DFT results

r²SCAN+rVV10 gives Sr2CaMgSe4 (strontium calcium magnesium selenide) (P2/m) a mean on site force constant (Sr) of 87 N/m, a mean on site force constant (Ca) of 86 N/m, a mean on site force constant (Mg) of 38 N/m and a mean on site force constant (Se) of 82 N/m.
r²SCAN+U gives SrMnP2O7 (strontium manganese pyrophosphate) (P21/c) a mean on site force constant (Sr) of 103 N/m, a mean on site force constant (Mn) of 151 N/m, a mean on site force constant (P) of 1024 N/m and a mean on site force constant (O) of 352 N/m.
r²SCAN+U predicts that layered LiCrO2 (R-3m) has a mean on site force constant (Li) of 50 N/m, a mean on site force constant (Cr) of 387 N/m and a mean on site force constant (O) of 222 N/m.
r2SCAN predicts that BaSrMo2O8 (barium strontium molybdenum oxide) (I-4m2) has a mean on site force constant (Ba) of 127 N/m, a mean on site force constant (Sr) of 82 N/m, a mean on site force constant (Mo) of 984 N/m and a mean on site force constant (O) of 247 N/m.
r²SCAN+U gives Sr2MnO3F (P4/nmm) a mean on site force constant (Sr) of 122 N/m, a mean on site force constant (Mn) of 335 N/m, a mean on site force constant (O) of 165 N/m and a mean on site force constant (F) of 44 N/m.
r²SCAN+rVV10 gives TmAgTe2 (P-3m1) a mean on site force constant (Ag) of 23 N/m, a mean on site force constant (Tm) of 99 N/m and a mean on site force constant (Te) of 88 N/m.
r2SCAN predicts that Cu3Mg2SbO6 (R-3c) has a mean on site force constant (Cu) of 171 N/m, a mean on site force constant (Mg) of 173 N/m, a mean on site force constant (Sb) of 587 N/m and a mean on site force constant (O) of 247 N/m.
r2SCAN predicts that Ta3Al2C (P4132) has a mean on site force constant (Ta) of 258 N/m, a mean on site force constant (Al) of 151 N/m and a mean on site force constant (C) of 269 N/m.
r2SCAN predicts that Cs2CaF4 (cesium calcium fluoride) (I4/mmm) has a mean on site force constant (Cs) of 35 N/m, a mean on site force constant (Ca) of 171 N/m and a mean on site force constant (F) of 58 N/m.
r²SCAN+rVV10 gives Rb6I5 (rubidium iodide) (C2/m) a mean on site force constant (Rb) of 22 N/m and a mean on site force constant (I) of 24 N/m.
r²SCAN+U gives Sr2MnPdO6 (R-3) a mean on site force constant (Sr) of 128 N/m, a mean on site force constant (Mn) of 277 N/m, a mean on site force constant (Pd) of 443 N/m and a mean on site force constant (O) of 156 N/m.
r2SCAN predicts that LiMnAs (lithium manganese arsenide) (P4/nmm) has a mean on site force constant (Li) of 38 N/m, a mean on site force constant (Mn) of 102 N/m and a mean on site force constant (As) of 123 N/m.